Simulation summary

Calculations on YS/6H-SiC(0001) with r2SCAN yield an interface energy of 1.59 J m-2.
Calculations on Au/InAs(110) with r2SCAN yield an interface energy of 0.498 J m-2.
Calculations on WIr on InAs(001) with r2SCAN yield an interface energy of 1.30 J m-2.
Calculations on Pd<sub>2</sub>Ga/AlN(000-1) with r2SCAN yield an interface energy of 2.16 J m-2.
Calculations on NiAs<sub>2</sub>/InGaP<sub>2</sub>(110) with r2SCAN yield an interface energy of 0.84 J m-2.
Calculations on LaOs2 on c-BN(110) with r2SCAN yield an interface energy of 2.94 J m-2.
With r2SCAN, we obtain for PtBi/Si(110) an interface energy of 0.04 J m-2.
With r2SCAN, we obtain for YGe/diamond(001) an interface energy of 3.77 J m-2.